When Co4IrNiAl6 (space group #99) is calculated with r2SCAN+rVV10 (remark: doubtful; another spin order may be lower), the magnetic moment is 1.12 μB per formula unit.

We ran r2SCAN on Sc2Cu2In (space group #127) and found that its total magnetic moment is 0.00 μB per formula unit.

We ran r2SCAN on NiAsTe (space group #198) and found that its net moment per formula unit is 0.00 μB.

When Ca2Ni2Ge (space group Fdd2) is calculated with PBE, the total spin moment is 0.00 μB per formula unit.

When PN5S3F2 (space group #160) is calculated with r2SCAN+rVV10, the magnetic moment is 0.00 μB per formula unit.

When Ni5Cu (space group P4/mmm) is calculated with PBEsol, the magnetic moment is 2.82 μB per formula unit.

When Hg2CdSeS2 (space group #36) is calculated with r2SCAN+rVV10, the total spin moment per formula unit is 0.00 μB.

When W3ReSe8 (space group P-6m2) is calculated with HSE06 (remark: another spin order may be lower), the magnetic moment is 1.00 μB/formula unit.